Within r2SCAN+U shifted to the HSE06 gap, MnLiP4O12 (P1) is found to have a photon energy hν at the 1 per micron onset of direct absorption of 4.28 eV, a calculated absorption edge offset above E_g of 0.89 eV, a photon energy hν at the 10 per micron onset of direct absorption of 4.55 eV, a 589 nm absorption coefficient due to k-conserving transitions of 0.00 per μm and an ideal PCE at 0.5 μm absorber thickness (direct transitions only) of 0.1 %. C20H6F8N6O6 (P-1) was studied in r2SCAN+rVV10 shifted to the HSE06 gap, where its photon energy hν at the 1 per micron onset of direct absorption equals 5.23 eV, its calculated absorption edge offset above E_g equals 0.00 eV, its photon energy hν at the 10 per micron onset of direct absorption equals 5.37 eV, its 589 nm absorption coefficient due to k-conserving transitions equals 0.00 per μm and its ideal PCE at 0.5 μm absorber thickness (direct transitions only) equals 0.0 %. Na2PuBr5 (Cmcm) was studied in r2SCAN+rVV10 shifted to the HSE06 gap, where its photon energy hν at the 1 per micron onset of direct absorption equals 3.66 eV, its calculated absorption edge offset above E_g equals 0.16 eV, its photon energy hν at the 10 per micron onset of direct absorption equals 6.13 eV, its 589 nm absorption coefficient due to k-conserving transitions equals 0.00 per μm and its ideal PCE at 0.5 μm absorber thickness (direct transitions only) equals 0.3 %. Sr2Hf7O16 (R-3) was studied in r2SCAN shifted to the HSE06 gap, where its photon energy hν at the 1 per micron onset of direct absorption equals 6.38 eV, its calculated absorption edge offset above E_g equals 0.24 eV, its photon energy hν at the 10 per micron onset of direct absorption equals 6.56 eV, its 589 nm absorption coefficient due to k-conserving transitions equals 0.00 per μm and its ideal PCE at 0.5 μm absorber thickness (direct transitions only) equals 0.0 %. Al3TlK2F12 (R-3m) was studied in r2SCAN shifted to the HSE06 gap with spin–orbit coupling, where its photon energy hν at the 1 per micron onset of direct absorption equals 6.46 eV, its calculated absorption edge offset above E_g equals 0.10 eV, its photon energy hν at the 10 per micron onset of direct absorption equals 6.46 eV, its 589 nm absorption coefficient due to k-conserving transitions equals 0.00 per μm and its ideal PCE at 0.5 μm absorber thickness (direct transitions only) equals 0.0 %. Ga7BN8 (Cm) was studied in r2SCAN shifted to the HSE06 gap, where its photon energy hν at the 1 per micron onset of direct absorption equals 3.42 eV, its calculated absorption edge offset above E_g equals 0.02 eV, its photon energy hν at the 10 per micron onset of direct absorption equals 4.54 eV, its 589 nm absorption coefficient due to k-conserving transitions equals 0.00 per μm and its ideal PCE at 0.5 μm absorber thickness (direct transitions only) equals 1.6 %. Within r2SCAN+U shifted to the HSE06 gap, FeGeF6 (P-1) is found to have a photon energy hν at the 1 per micron onset of direct absorption of 4.84 eV, a calculated absorption edge offset above E_g of 1.27 eV, a photon energy hν at the 10 per micron onset of direct absorption of 7.79 eV, a 589 nm absorption coefficient due to k-conserving transitions of 0.00 per μm and an ideal PCE at 0.5 μm absorber thickness (direct transitions only) of 0.0 %. LaFePoO6 (P-31c) was studied in r2SCAN+U shifted to the HSE06 gap, where its photon energy hν at the 1 per micron onset of direct absorption equals 2.94 eV, its calculated absorption edge offset above E_g equals 0.21 eV, its photon energy hν at the 10 per micron onset of direct absorption equals 3.88 eV, its 589 nm absorption coefficient due to k-conserving transitions equals 0.00 per μm and its ideal PCE at 0.5 μm absorber thickness (direct transitions only) equals 4.3 %. C10H10B2N4 (P21/m) was studied in r2SCAN+rVV10 shifted to the HSE06 gap, where its photon energy hν at the 1 per micron onset of direct absorption equals 5.23 eV, its calculated absorption edge offset above E_g equals 0.04 eV, its photon energy hν at the 10 per micron onset of direct absorption equals 5.32 eV, its 589 nm absorption coefficient due to k-conserving transitions equals 0.00 per μm and its ideal PCE at 0.5 μm absorber thickness (direct transitions only) equals 0.0 %. iron oxyfluoride (FeOF) (I41/a) was studied in r2SCAN+U shifted to the HSE06 gap, where its photon energy hν at the 1 per micron onset of direct absorption equals 3.89 eV, its calculated absorption edge offset above E_g equals 0.23 eV, its photon energy hν at the 10 per micron onset of direct absorption equals 4.02 eV, its 589 nm absorption coefficient due to k-conserving transitions equals 0.00 per μm and its ideal PCE at 0.5 μm absorber thickness (direct transitions only) equals 0.2 %. Within r2SCAN+U+rVV10 shifted to the HSE06 gap, FeOHBr (C2/m) is found to have a photon energy hν at the 1 per micron onset of direct absorption of 3.99 eV, a calculated absorption edge offset above E_g of 0.12 eV, a photon energy hν at the 10 per micron onset of direct absorption of 4.82 eV, a 589 nm absorption coefficient due to k-conserving transitions of 0.00 per μm and an ideal PCE at 0.5 μm absorber thickness (direct transitions only) of 0.0 %. Within r2SCAN+rVV10 shifted to the HSE06 gap, C14H20BClFeOSn (P-1) is found to have a photon energy hν at the 1 per micron onset of direct absorption of 4.51 eV, a calculated absorption edge offset above E_g of 0.01 eV, a photon energy hν at the 10 per micron onset of direct absorption of 5.48 eV, a 589 nm absorption coefficient due to k-conserving transitions of 0.00 per μm and an ideal PCE at 0.5 μm absorber thickness (direct transitions only) of 0.0 %. C28H32MnN10O8 (P-1) was studied in r2SCAN+rVV10 shifted to the HSE06 gap, where its photon energy hν at the 1 per micron onset of direct absorption equals 5.23 eV, its calculated absorption edge offset above E_g equals 1.54 eV, its photon energy hν at the 10 per micron onset of direct absorption equals 6.30 eV, its 589 nm absorption coefficient due to k-conserving transitions equals 0.00 per μm and its ideal PCE at 0.5 μm absorber thickness (direct transitions only) equals 0.1 %. BAsO3 (P21/c) was studied in r2SCAN+rVV10 shifted to the HSE06 gap, where its photon energy hν at the 1 per micron onset of direct absorption equals 6.16 eV, its calculated absorption edge offset above E_g equals 0.59 eV, its photon energy hν at the 10 per micron onset of direct absorption equals 6.34 eV, its 589 nm absorption coefficient due to k-conserving transitions equals 0.00 per μm and its ideal PCE at 0.5 μm absorber thickness (direct transitions only) equals 0.0 %. Within r2SCAN shifted to the HSE06 gap, YRbP2O7 (P21/c) is found to have a photon energy hν at the 1 per micron onset of direct absorption of 7.98 eV, a calculated absorption edge offset above E_g of 1.11 eV, a photon energy hν at the 10 per micron onset of direct absorption of 8.27 eV, a 589 nm absorption coefficient due to k-conserving transitions of 0.00 per μm and an ideal PCE at 0.5 μm absorber thickness (direct transitions only) of 0.0 %. Within r2SCAN shifted to the HSE06 gap, GaMgBO4 (Cmcm) is found to have a photon energy hν at the 1 per micron onset of direct absorption of 5.32 eV, a calculated absorption edge offset above E_g of 0.41 eV, a photon energy hν at the 10 per micron onset of direct absorption of 6.76 eV, a 589 nm absorption coefficient due to k-conserving transitions of 0.00 per μm and an ideal PCE at 0.5 μm absorber thickness (direct transitions only) of 0.0 %. Within r2SCAN+rVV10 shifted to the HSE06 gap, InHoBa3S6 (R-3c) (remark: 4f levels left out) is found to have a photon energy hν at the 1 per micron onset of direct absorption of 3.72 eV, a calculated absorption edge offset above E_g of 0.24 eV, a photon energy hν at the 10 per micron onset of direct absorption of 3.84 eV, a 589 nm absorption coefficient due to k-conserving transitions of 0.00 per μm and an ideal PCE at 0.5 μm absorber thickness (direct transitions only) of 0.5 %. Within r2SCAN+rVV10 shifted to the HSE06 gap, C4H9ClO2S (P21/c) is found to have a photon energy hν at the 1 per micron onset of direct absorption of 6.12 eV, a calculated absorption edge offset above E_g of 0.03 eV, a photon energy hν at the 10 per micron onset of direct absorption of 6.37 eV, a 589 nm absorption coefficient due to k-conserving transitions of 0.00 per μm and an ideal PCE at 0.5 μm absorber thickness (direct transitions only) of 0.0 %. Within r2SCAN+rVV10 shifted to the HSE06 gap, KPb2InCl6 (R3) is found to have a photon energy hν at the 1 per micron onset of direct absorption of 3.63 eV, a calculated absorption edge offset above E_g of 0.00 eV, a photon energy hν at the 10 per micron onset of direct absorption of 3.81 eV, a 589 nm absorption coefficient due to k-conserving transitions of 0.00 per μm and an ideal PCE at 0.5 μm absorber thickness (direct transitions only) of 0.8 %. Within r2SCAN+rVV10 shifted to the HSE06 gap, C12H8MnN6O5 (P-1) is found to have a photon energy hν at the 1 per micron onset of direct absorption of 3.20 eV, a calculated absorption edge offset above E_g of 0.01 eV, a photon energy hν at the 10 per micron onset of direct absorption of 3.42 eV, a 589 nm absorption coefficient due to k-conserving transitions of 0.00 per μm and an ideal PCE at 0.5 μm absorber thickness (direct transitions only) of 2.3 %. Within r2SCAN shifted to the HSE06 gap, Ca5Li2F12 (C2/m) is found to have a photon energy hν at the 1 per micron onset of direct absorption of 8.78 eV, a calculated absorption edge offset above E_g of 0.14 eV, a photon energy hν at the 10 per micron onset of direct absorption of 9.88 eV, a 589 nm absorption coefficient due to k-conserving transitions of 0.00 per μm and an ideal PCE at 0.5 μm absorber thickness (direct transitions only) of 0.0 %. SrPb2Br6 (R-3m) was studied in r2SCAN shifted to the HSE06 gap with spin–orbit coupling, where its photon energy hν at the 1 per micron onset of direct absorption equals 3.03 eV, its calculated absorption edge offset above E_g equals 0.24 eV, its photon energy hν at the 10 per micron onset of direct absorption equals 3.61 eV, its 589 nm absorption coefficient due to k-conserving transitions equals 0.00 per μm and its ideal PCE at 0.5 μm absorber thickness (direct transitions only) equals 3.8 %. SrCr2P4O14 (P-1) was studied in r2SCAN+U shifted to the HSE06 gap, where its photon energy hν at the 1 per micron onset of direct absorption equals 5.07 eV, its calculated absorption edge offset above E_g equals 0.49 eV, its photon energy hν at the 10 per micron onset of direct absorption equals 6.58 eV, its 589 nm absorption coefficient due to k-conserving transitions equals 0.00 per μm and its ideal PCE at 0.5 μm absorber thickness (direct transitions only) equals 0.0 %. Within r2SCAN shifted to the HSE06 gap with spin–orbit coupling, Bi3TeO9B (P63) is found to have a photon energy hν at the 1 per micron onset of direct absorption of 3.71 eV, a calculated absorption edge offset above E_g of 0.13 eV, a photon energy hν at the 10 per micron onset of direct absorption of 4.01 eV, a 589 nm absorption coefficient due to k-conserving transitions of 0.00 per μm and an ideal PCE at 0.5 μm absorber thickness (direct transitions only) of 0.5 %. Within r2SCAN+rVV10 shifted to the HSE06 gap, C9H12N2O7S (P-1) is found to have a photon energy hν at the 1 per micron onset of direct absorption of 4.30 eV, a calculated absorption edge offset above E_g of 0.25 eV, a photon energy hν at the 10 per micron onset of direct absorption of 4.34 eV, a 589 nm absorption coefficient due to k-conserving transitions of 0.00 per μm and an ideal PCE at 0.5 μm absorber thickness (direct transitions only) of 0.0 %. PrSCl (P21/c) was studied in r2SCAN+rVV10 shifted to the HSE06 gap (remark: 4f levels left out), where its photon energy hν at the 1 per micron onset of direct absorption equals 3.77 eV, its calculated absorption edge offset above E_g equals 0.13 eV, its photon energy hν at the 10 per micron onset of direct absorption equals 3.85 eV, its 589 nm absorption coefficient due to k-conserving transitions equals 0.00 per μm and its ideal PCE at 0.5 μm absorber thickness (direct transitions only) equals 0.3 %. Within r2SCAN shifted to the HSE06 gap, InSc3Cu3Ba3O12 (I222) is found to have a photon energy hν at the 1 per micron onset of direct absorption of 3.88 eV, a calculated absorption edge offset above E_g of 0.85 eV, a photon energy hν at the 10 per micron onset of direct absorption of 3.96 eV, a 589 nm absorption coefficient due to k-conserving transitions of 0.00 per μm and an ideal PCE at 0.5 μm absorber thickness (direct transitions only) of 0.1 %. barium gallate (BaGa2O4) (Cc) was studied in r2SCAN shifted to the HSE06 gap, where its photon energy hν at the 1 per micron onset of direct absorption equals 4.76 eV, its calculated absorption edge offset above E_g equals 0.07 eV, its photon energy hν at the 10 per micron onset of direct absorption equals 5.56 eV, its 589 nm absorption coefficient due to k-conserving transitions equals 0.00 per μm and its ideal PCE at 0.5 μm absorber thickness (direct transitions only) equals 0.0 %. C12H10N2O4SZn (C2/c) was studied in r2SCAN+rVV10 shifted to the HSE06 gap, where its photon energy hν at the 1 per micron onset of direct absorption equals 3.16 eV, its calculated absorption edge offset above E_g equals 0.00 eV, its photon energy hν at the 10 per micron onset of direct absorption equals 3.16 eV, its 589 nm absorption coefficient due to k-conserving transitions equals 0.00 per μm and its ideal PCE at 0.5 μm absorber thickness (direct transitions only) equals 3.1 %. Within r2SCAN shifted to the HSE06 gap, Mn2Os(CN)6 (P-31m) is found to have a photon energy hν at the 1 per micron onset of direct absorption of 4.63 eV, a calculated absorption edge offset above E_g of 0.40 eV, a photon energy hν at the 10 per micron onset of direct absorption of 4.71 eV, a 589 nm absorption coefficient due to k-conserving transitions of 0.00 per μm and an ideal PCE at 0.5 μm absorber thickness (direct transitions only) of 0.0 %. AgBi3O10P2 (P1) was studied in r2SCAN shifted to the HSE06 gap with spin–orbit coupling, where its photon energy hν at the 1 per micron onset of direct absorption equals 3.49 eV, its calculated absorption edge offset above E_g equals 0.23 eV, its photon energy hν at the 10 per micron onset of direct absorption equals 4.28 eV, its 589 nm absorption coefficient due to k-conserving transitions equals 0.00 per μm and its ideal PCE at 0.5 μm absorber thickness (direct transitions only) equals 1.3 %. Within r2SCAN shifted to the HSE06 gap, Ba2BN2Cl (R-3m) is found to have a photon energy hν at the 1 per micron onset of direct absorption of 4.54 eV, a calculated absorption edge offset above E_g of 1.21 eV, a photon energy hν at the 10 per micron onset of direct absorption of 4.68 eV, a 589 nm absorption coefficient due to k-conserving transitions of 0.00 per μm and an ideal PCE at 0.5 μm absorber thickness (direct transitions only) of 0.0 %.